First-principles data

1. trigonal Al11Cs3O18 (space group P-3m1, #164): r2SCAN+rVV10 unit-cell volume (32 atoms) 391.4 Å³
2. hexagonal BPt2 (space group P63/mmc, #194): r²SCAN cell volume (Z = 2) 76.74 Å³
3. tetragonal Co2NiPdZr8 (space group P422, #89): GGA-PBEsol unit cell volume 217.1 Å³, number of atoms in the cell 12
4. Pd6Cu5P (space group Immm): r²SCAN unit-cell volume (24 atoms) 318.2 Å³
5. tetragonal SbScZr2 (space group P42/mmc, #131): r2SCAN+rVV10 cell volume (Z = 2) 175.8 Å³
6. orthorhombic ClO4PbRe (space group Pmn21, #31): r2SCAN+rVV10 unit cell volume 232.7 Å³, number of atoms in the cell 14
7. hexagonal AsBeK (space group P63/mmc, #194): GGA-PBE unit-cell volume (Z = 2) 138.3 Å³, volume per atom 23.05 Å³
8. monoclinic Au2CoCu3 (space group P2/m, #10): PET-OMat-S (machine-learned potential) volume of the conventional unit cell (Z = 1) 82.91 Å³, volume per atom 13.82 Å³
9. monoclinic HgPdS2 (space group P21/c, #14): r2SCAN+rVV10 unit-cell volume (8 atoms) 162.6 Å³, volume per atom 20.33 Å³
10. rhombohedral ISbSr2 (space group R-3m, #166): r2SCAN+rVV10 unit cell volume (hexagonal axes) 471.5 Å³, number of atoms in the cell 12
11. monoclinic Hf2S8SnZr (space group P2/m, #10): r2SCAN+rVV10 unit cell volume (Z = 1) 273.3 Å³
12. tetragonal Cs2I4Mn (space group I-42m, #121): r2SCAN+rVV10 volume of the unit cell 645.4 Å³, number of formula units Z 2